With PET-OMat-S (machine-learned potential), we obtain for rocksalt HfN (No. 225) a unit cell volume of 93.20 Å³, a number of atoms in the cell of 8 and a volume per atom of 11.65 Å³.
Calculations on SnSi$_3$ (No. 115) with DFT (PBE) yield a unit cell volume of 95.58 Å³, a number of atoms in the cell of 4 and a volume per atom of 23.89 Å³.